First-principles data

Formula & Symmetry & System & Theory & Remark & Result & experiment \\
\hline
Ni3S4 & Fd-3m & - & r²SCAN & - & elastic constant (C11) 168 GPa; elastic constant (C12) 68.0 GPa; elastic constant (C44) 52.2 GPa & - \\
CaAg₂SnF₈ & P2/m & - & r²SCAN & - & elastic constant (C46) -2.5 GPa & - \\
LiV₃Co₄Sb₄ & I-42m & - & r²SCAN & - & volume 15.9 Å³/atom & - \\
Ir2Hg5 & C2/m & on the lattice of Ir2Ag5 & PET-OMAD-S (machine-learned potential) & - & lowest optical phonon at the zone centre (negative if imaginary) 67.44 cm⁻¹ & - \\
KSrCl₃ (10-14) & R-3 & - & r²SCAN+rVV10 & - & surface energy 0.27 J/m2 & - \\
Sr3Sn5 & Cmcm & - & GGA-PBEsol & - & bulk modulus 36 GPa & - \\
Zn6As5 & R-3c & - & r²SCAN & - & field gradient Vzz (Zn) -4.06 ×10²¹ V/m²; field gradient's asymmetry (Zn) 0.18; quadrupole coupling size (Zn) 12.0 MHz; highest NQR line (Zn) 3.57 MHz & - \\
high-temperature clinoenstatite (MgSiO₃) & - & - & the RPA on formation and cohesion (on r²SCAN's orbitals) & - & cohesive energy by the RPA 5.77 eV per atom; formation energy by the RPA -3.13 eV per atom & MgSiO3 (enstatite, Pbca): formation enthalpy = -1549 kJ/mol (298 K) \\
H₆VO₃F₃ & R3m & at 1.5 GPa & GGA-PBEsol & - & largest spin moment on one atom 1.843 μB & - \\
KNbO₂ & P6₃/mmc & - & HSE & - & calculated band gap 1.88 eV & - \\
SbSI & Pnma & - & r²SCAN+rVV10 shifted to the HSE06 gap & - & refractive index at long wavelengths 2.94; electronic permittivity 8.67; refractive index at 589 nm 3.47; birefringence at long wavelengths 0.426; birefringence at 589 nm 0.642; onset of direct absorption at 1 per μm 2.29 eV & SbSI (phase not stated): refractive index = 2.7 (single crystal, least principal value, typical value), electronic permittivity = 10 (along c, 295 K) \\
Tl₂BiPuS₄ & P2/m & - & r²SCAN+rVV10 & - & electrons per atom (filled shells, Tl 6s) 1.9; band centre from the valence band top (filled shells, Tl 6s) -4.80 eV; electrons per atom (filled shells, Tl 6p) 0.9; electrons per atom (filled shells, Bi 6s) 2.0; band centre from the valence band top (filled shells, Bi 6s) -10.42 eV; electrons per atom (filled shells, Bi 6p) 2.1 & - \\
Rb₂AgAuCl₅F & Fmm2 & - & r²SCAN & - & mean electron mass 0.57 m_e & - \\
YB₂C₂ & P4/mbm & mobile electrons & r²SCAN with spin–orbit coupling & The undoped crystal's own electrons and holes change the coefficient by 10 μV/K or more up to 10²⁰ per cm³ at 300 K, up to 10²¹ at 600 K and up to 10²¹ at 900 K, and the second set's often at heavier doping and lower temperature too. Those values hang on the overlap, and on giving electrons and holes the same relaxation time. r2SCAN can close a real gap. HSE06 gives these bands no gap & Seebeck coefficient at 300 K (doping 1e+18 per cm³) -5 μV/K; Seebeck coefficient at 300 K (doping 1e+19 per cm³) -5 μV/K; Seebeck coefficient at 300 K (doping 1e+20 per cm³) -5 μV/K; Seebeck coefficient at 300 K (doping 1e+21 per cm³) -4 μV/K & - \\
Ca3IrO6 & P21/c & (001) surface, ending in O over 2 Ca, from the bulk band edges & HSE & - & surface electron affinity 3.73 eV & - \\
CeIr₂B₂ & Fddd & - & r²SCAN & - & energy of formation -0.83 eV/atom & - \\